At the r²SCAN level, Sr3Al4Ge2 [P-62m] shows a wavelength (dip in reflectance) of 450 nm and a reflectance (dip in reflectance) of 55 %.
At the r²SCAN level, Ta3Ru2 intermetallic [P4/mmm] shows a wavelength (dip in reflectance) of 600 nm and a reflectance (dip in reflectance) of 50 %.
According to r²SCAN, La2PdPt4Sb3 [P-4m2] has a wavelength (dip in reflectance) of 420 nm and a reflectance (dip in reflectance) of 39 %.
According to r²SCAN, HfZnGa intermetallic [P-6m2] has a wavelength (dip in reflectance) of 400 nm and a reflectance (dip in reflectance) of 44 %.
According to r²SCAN, Zr3Tc2Au intermetallic [P4/mmm] has a wavelength (dip in reflectance) of 590 nm and a reflectance (dip in reflectance) of 50 %.
According to r²SCAN, La3Pd4Sn4 [Immm] has a wavelength (dip in reflectance) of 410 nm and a reflectance (dip in reflectance) of 43 %.
According to r²SCAN, TaAu4 intermetallic [I4/mmm] has a wavelength (dip in reflectance) of 450 nm and a reflectance (dip in reflectance) of 41 %.
According to r²SCAN, YZrGa4 intermetallic [Immm] has a wavelength (dip in reflectance) of 460 nm and a reflectance (dip in reflectance) of 47 %.
According to r²SCAN, the vanadium chromium ruthenium silicide VCrRuSi [F-43m] has a wavelength (dip in reflectance) of 400 nm and a reflectance (dip in reflectance) of 58 %.
At the r²SCAN level, the calcium magnesium copper germanide Ca2MgCu4Ge3 [P-4m2] shows a wavelength (dip in reflectance) of 390 nm and a reflectance (dip in reflectance) of 41 %.
According to r²SCAN, HfNi6Sn intermetallic [P4/mmm] has a wavelength (dip in reflectance) of 410 nm and a reflectance (dip in reflectance) of 46 %.
At the r²SCAN level, CaYSi3 [Cmcm] shows a wavelength (dip in reflectance) of 450 nm and a reflectance (dip in reflectance) of 39 %.
According to r²SCAN, ordered Sr0.5Ca0.5GaSi [P63/mmc] has a wavelength (dip in reflectance) of 700 nm and a reflectance (dip in reflectance) of 28 %.
At the r²SCAN level, MgCu5 intermetallic [C2/m] shows a wavelength (dip in reflectance) of 400 nm and a reflectance (dip in reflectance) of 43 %.
At the r²SCAN level, Sc2MoFe3 intermetallic [P63/mmc] shows a wavelength (dip in reflectance) of 460 nm and a reflectance (dip in reflectance) of 51 %.
At the r²SCAN level, the yttrium rhodium aluminum germanide Y2Rh4AlGe3 [P-4m2] shows a wavelength (dip in reflectance) of 560 nm and a reflectance (dip in reflectance) of 47 %.